Simulation summary

| Crystal | Space group | Theory | Result |
|---|---|---|---|
| LaAuZnSb2 | P3m1 | HSE06 | unit-cell volume (5 atoms) 139.6 Å³; volume per atom 27.92 Å³ |
| Li-Pd compound LiPd7 | Fm-3m | r2SCAN | unit cell volume (Z = 4) 466.6 Å³ |
| ZnGeN2 | R-3m | r2SCAN | conventional cell volume (hexagonal axes) 113.9 Å³; number of formula units Z 3 |
| beryllium cadmium telluride BeCd3Te4 | P-4m2 | r2SCAN | unit cell volume (8 atoms) 255.0 Å³ |
| copper cadmium iodide Cu2CdI4 | I-42m | rMS-RPBEl | unit-cell volume (14 atoms) 496.8 Å³ |
| Y-Ag-Sn compound Y2Ag2Sn | P4/mbm | PBEsol | cell volume (10 atoms) 229.4 Å³ |
| Ni3S2 | R32 | vdW-DF2 | volume of the conventional unit cell (hexagonal axes, 15 atoms) 224.7 Å³; volume per atom 14.98 Å³ |
| GeSc2S4 | I-4m2 | SevenNet-l3i5 (machine-learned potential) | cell volume 289.7 Å³; number of formula units Z 2; volume per atom 20.69 Å³ |
| Sr-Y-Au-Ga compound SrYAu2Ga2 | P-3m1 | PET-OMat-S (machine-learned potential) | unit cell volume (6 atoms) 140.4 Å³ |
| Ga2AlAsSb2 | P3m1 | PBEsol | unit cell volume 161.1 Å³; number of atoms in the cell 6; volume per atom 26.86 Å³ |
| Ti-Ta-Ru compound TiTa2Ru3 | P4/mmm | PBEsol | unit cell volume (6 atoms) 90.07 Å³; volume per atom 15.01 Å³ |
| HgZn7S6Se2 | P3m1 | Stillinger-Weber (force field) | unit cell volume 339.8 Å³; number of atoms in the cell 16; volume per atom 21.24 Å³ |
| lead sulfide Pb2S | P-3 | r2SCAN+rVV10 | conventional cell volume 1270 Å³; number of formula units Z 15; volume per atom 28.23 Å³ |
| barium zirconium titanium oxide Ba2ZrTiO6 | Pmm2 | MACE-MPA-0 (machine-learned potential) | unit-cell volume (10 atoms) 145.0 Å³ |
| Ag2ThAu2Se4 | C2/m | r2SCAN | conventional cell volume 412.4 Å³; number of formula units Z 2 |
| magnesium zinc oxide Mg7ZnO8 | P2/m | rigid-ion Morse (force field) | unit cell volume 151.5 Å³; number of atoms in the cell 16 |